First-principles data

crystal  space group  system  functional  remark  result
YTlSSe  P$\bar{6}$m2  -2.4% axial strain in the [0001] direction  N12  -  average high-frequency dielectric constant 7.470; mean long-wavelength refractive index 2.733; extraordinary minus ordinary refractive index 0.086
FrNaTe  P4/nmm  -  DFT (r2SCAN)  -  average high-frequency dielectric constant 4.155; mean long-wavelength refractive index 2.038; extraordinary minus ordinary refractive index -0.023
Sr$_2$AuP  Fm$\bar{3}$m  -  DFT-PBEsol  doubtful  average high-frequency dielectric constant 22.84; mean long-wavelength refractive index 4.780
BeCd$_4$SSe$_4$  Imm2  -  DFT (r2SCAN)  doubtful  average high-frequency dielectric constant 6.231; mean long-wavelength refractive index 2.496
Al5P2As3  I-4m2  +2% biaxial strain in the (110) plane  r2SCAN+D3(BJ)-ATM  -  average high-frequency dielectric constant 7.927; mean long-wavelength refractive index 2.816